First-principles data

crystal	space group	theory	result
ZnPr2GeO6	R-3	r2SCAN	conventional cell volume (hexagonal axes, 30 atoms) 352.2 Å³
TiTa2N5	Cmcm	r2SCAN	conventional cell volume 399.7 Å³; number of atoms in the cell 32
Ga2TeF4	P2_1/m	r²SCAN+rVV10	conventional cell volume 557.8 Å³; number of formula units Z 4; volume per atom 19.92 Å³
NbAgO3	P4mm	PET-OMAD-S (machine-learned potential)	conventional cell volume (Z = 1) 62.17 Å³